{"compound": "tetragonal Ag₂UO₄", "space_group": "I4/mmm", "method": "revTPSS", "volume of the unit cell [Å³]": 214.7, "number of atoms in the cell": 14}
{"compound": "In2Ga3BP6", "space_group": "Pmm2", "method": "PET-MAD-S 1.6 (machine-learned potential)", "volume of the unit cell (12 atoms) [Å³]": 243.5}
{"compound": "monoclinic Pt₂ZrTeSe₅", "space_group": "Cm", "method": "HSE06", "remark": "doubtful: it relaxed to a cell whose proportions differ from the given one's by over 8%", "volume of the unit cell (Z = 2) [Å³]": 492.1, "volume per atom [Å³]": 27.34}
{"compound": "triclinic Au₄Ag", "space_group": "P1̄", "method": "PBEsol", "volume of the unit cell [Å³]": 84.55, "number of atoms in the cell": 5}
{"compound": "orthorhombic Ta₂NbHfN₄", "space_group": "Pmm2", "method": "r2SCAN+SOC", "volume of the unit cell (8 atoms) [Å³]": 88.32}
{"compound": "rhombohedral KNaTaNbO₆", "space_group": "R3m", "method": "MACE-MPA-0+D3(BJ) (machine-learned potential)", "volume of the unit cell (hexagonal axes) [Å³]": 386.0, "number of formula units Z": 3, "volume per atom [Å³]": 12.87}
{"compound": "trigonal La₄Pt₂I₃", "space_group": "P3̄m1", "method": "HSE06+D3", "volume of the unit cell [Å³]": 289.6, "number of formula units Z": 1}
{"compound": "cubic TiNbVIr", "space_group": "F4̄3m", "method": "r2SCAN", "volume of the unit cell (16 atoms) [Å³]": 238.7}
{"compound": "monoclinic FePt₃Pd₈", "space_group": "P2/m", "method": "PET-OMat-S (machine-learned potential)", "volume of the unit cell [Å³]": 181.3, "number of atoms in the cell": 12}
{"compound": "Y2ScGaN4", "space_group": "C2/m", "method": "PET-OMat-S (machine-learned potential)", "volume of the unit cell [Å³]": 414.0, "number of formula units Z": 4}
{"compound": "rhombohedral SrV₂B₂O₇", "space_group": "R32", "method": "PBE+U", "volume of the unit cell (hexagonal axes) [Å³]": 577.4, "number of formula units Z": 3}
{"compound": "LiLuPtIn", "space_group": "F-43m", "method": "PBEsol", "volume of the unit cell (16 atoms) [Å³]": 288.8}